r²SCAN run on Hg3Mg2S4Se in No. 44 finished: cell volume = 506.3 Å³, number of formula units Z = 2